{"compound": "MgNbCo2", "space_group": "#225", "method": "r²SCAN+rVV10", "remark": "other calculations of this phase find no net moment", "magnetic moment per formula unit [μB]": 1.03}
{"compound": "Sr7Al12WO24Se2", "space_group": "#8", "method": "HSEsol", "remark": "the magnetic order is undecided", "magnetic moment per formula unit [μB]": 4.00}
{"compound": "BaCoGe3", "space_group": "#107", "method": "r²SCAN", "magnetic moment per formula unit [μB]": 0.00}
{"compound": "HfOsSi", "space_group": "#189", "method": "r²SCAN", "magnetic moment per formula unit [μB]": 0.00}
{"compound": "Hf4B2O11", "space_group": "#1", "method": "PBE", "magnetic moment per formula unit [μB]": 0.00}
{"compound": "elpasolite Cs2NaErCl6", "method": "r²SCAN+rVV10", "remark": "4f moments left out", "magnetic moment per formula unit [μB]": 0.00}
{"compound": "Sr3Tm2Si5", "space_group": "#11", "method": "r²SCAN", "remark": "4f moments left out; the magnetic order is undecided", "magnetic moment per formula unit [μB]": 0.34}
{"compound": "ErCoB4", "space_group": "Pbam", "method": "r²SCAN", "remark": "4f moments left out", "magnetic moment per formula unit [μB]": 0.00}
{"compound": "KNa2Sb", "space_group": "#225", "method": "r²SCAN", "magnetic moment per formula unit [μB]": 0.00}
{"compound": "MgZn2O3", "space_group": "#44", "method": "HSE06", "magnetic moment per formula unit [μB]": 0.00}
{"compound": "PdCrO2", "space_group": "#166", "method": "r²SCAN", "magnetic moment per formula unit [μB]": 0.00}
{"compound": "FePd3", "space_group": "#123", "method": "r²SCAN", "magnetic moment per formula unit [μB]": 0.00}